Calculated properties

Compound  Space group  Functional  Result
orthorhombic BiTl₂CsF₆  #47  hybrid DFT (HSE06)  electronic permittivity 2.99; lowest optical vibration -52 cm⁻¹; top vibration frequency 372 cm⁻¹
rhombohedral WPo₃O₉  #148  DFT (r2SCAN)  electronic permittivity 6.20
wolframite-type TaScO₄  -  DFT (r2SCAN)  electronic permittivity 4.66; lowest optical vibration at Γ 116 cm⁻¹; highest vibration at Γ, with the longitudinal shift 835 cm⁻¹; mean frequency of the polar vibrations 273 cm⁻¹; ions' part of the static permittivity 17.6
cubic NbAu₃Se₄  #215  DFT (r2SCAN)  electronic permittivity 8.12
hexagonal Na3Sb  P63/mmc  DFT (r2SCAN)  electronic permittivity 7.09
monoclinic Mg₂Ba₂SeS₃  #8  DFT (r2SCAN)  electronic permittivity 4.56
Cs2NaGaAs2  Ibam  DFT (r2SCAN)  electronic permittivity 6.62
tetragonal PbTl₄Te₃  #140  DFT (r2SCAN)  electronic permittivity 19.13
monoclinic Sb₃S₄Cl  #12  DFT (r2SCAN)  electronic permittivity 16.05
monoclinic VRbB₂O₆  #14  DFT (r2SCAN)  electronic permittivity 2.49; lowest optical vibration at Γ 10 cm⁻¹; highest vibration at Γ, with the longitudinal shift 1516 cm⁻¹
YAgTe2  P-421m  DFT (r2SCAN)  electronic permittivity 9.76
trigonal WAlBiO₆  #149  hybrid DFT (HSE06)  electronic permittivity 5.09; lowest optical vibration at Γ -114 cm⁻¹; highest vibration at Γ, with the longitudinal shift 833 cm⁻¹
orthorhombic KBSe₂  #70  DFT (r2SCAN)  electronic permittivity 4.14
monoclinic KSbO₂  #15  DFT (r2SCAN)  electronic permittivity 3.54; lowest optical vibration at Γ 67 cm⁻¹; highest vibration at Γ, with the longitudinal shift 657 cm⁻¹; lowest polar vibration 111 cm⁻¹; static birefringence 1.61
orthorhombic Ce₂Ba₃O₇  #36  DFT (r2SCAN)  electronic permittivity 4.54; lowest optical vibration at Γ 56 cm⁻¹; highest vibration at Γ, with the longitudinal shift 663 cm⁻¹; mean frequency of the polar vibrations 131 cm⁻¹
TlPaO4  P4/nbm  DFT (PBEsol)  electronic permittivity 6.89; lowest optical vibration at Γ 49 cm⁻¹; highest vibration at Γ, with the longitudinal shift 613 cm⁻¹
monoclinic KB₂PO₆  #9  DFT (r2SCAN)  electronic permittivity 2.20
monoclinic Hf₂Sc₃NaCs₂S₁₀  #8  DFT (r2SCAN)  electronic permittivity 5.08
rhombohedral Bi₂KSbO₆  #146  DFT (r2SCAN)  electronic permittivity 4.46; lowest optical vibration at Γ 71 cm⁻¹; highest vibration at Γ, with the longitudinal shift 735 cm⁻¹; mean frequency of the polar vibrations 108 cm⁻¹
Na2B2O3(OH)2  P2/c  hybrid DFT (HSE06)  electronic permittivity 2.26; lowest optical vibration at Γ 64 cm⁻¹; highest vibration at Γ, with the longitudinal shift 3078 cm⁻¹
monoclinic CaSrIBr₃  #4  DFT (r2SCAN)  electronic permittivity 3.49
trigonal K₃NaS₂O₈  #164  DFT (r2SCAN)  electronic permittivity 2.30
orthorhombic SrHgS₄C₄N₄  #23  DFT (r2SCAN)  electronic permittivity 3.34; lowest optical vibration at Γ 38 cm⁻¹; highest vibration at Γ, with the longitudinal shift 2190 cm⁻¹
orthorhombic Be₂OsC₆N₆  #71  DFT (PBEsol)  electronic permittivity 2.86; lowest optical vibration at Γ 64 cm⁻¹; highest vibration at Γ, with the longitudinal shift 2226 cm⁻¹; total width of the hyperbolic ranges 416 cm⁻¹; lowest polar vibration 202 cm⁻¹